Simulation summary

indium gallium phosphide (In3Ga2P5) [C2, no. 5] by PET-OMat-S+D3(BJ) (machine-learned potential) -> unit cell volume 464.7 Å³, number of formula units Z 2, volume per atom 23.23 Å³
Mn2Rh3Ge [Immm] by r2SCAN+rVV10 -> unit cell volume (Z = 4) 327.6 Å³
intermetallic Mg2Pt [I4/mcm, no. 140] by r²SCAN -> unit cell volume (12 atoms) 225.0 Å³
Lu2SbPO8 [P-42m, no. 111] by MACE-MPA-0 (machine-learned potential) -> volume of the conventional unit cell (Z = 1) 139.1 Å³, volume per atom 11.59 Å³
Ge3Sn [P3m1] by PBE -> conventional cell volume 218.5 Å³, number of formula units Z 2
YGaTeO6 [P312, no. 149] by r²SCAN -> volume of the unit cell (9 atoms) 110.2 Å³, volume per atom 12.24 Å³
IrSnS4 [P2/m] by r2SCAN+D3(BJ) -> volume of the conventional unit cell (Z = 1) 115.3 Å³
intermetallic MnRuPt6 [C2/m, no. 12] by r²SCAN -> unit cell volume (Z = 2) 240.2 Å³
Ag2BeSiTe4 [I-4] by HSE06+D3 -> unit-cell volume 424.3 Å³, number of atoms in the cell 16
TiNb2CN2 [Imm2] by PBEsol -> unit-cell volume 123.6 Å³, number of formula units Z 2
scandium tin oxide (ScSnO2) [R-3m, no. 166] by r²SCAN -> unit-cell volume (hexagonal axes, 12 atoms) 178.4 Å³
gallium nitride (GaN) by AM05 -> conventional cell volume (Z = 2) 45.61 Å³, volume per atom 11.40 Å³
K4Mg4As2BiSb [I4mm, no. 107] by PBEsol -> unit-cell volume (Z = 2) 700.9 Å³
lithium magnesium hafnium nitride (Li2MgHf2N4) [Pm, no. 6] by r²SCAN -> cell volume V 100.8 Å³, number of formula units Z 1
cubic HfO2 by PBEsol -> conventional cell volume (Z = 4) 126.6 Å³
barium iridium platinum oxide (BaIrPtO6) [P312, no. 149] by SevenNet-0 (machine-learned potential) -> cell volume V 141.0 Å³, number of atoms in the cell 9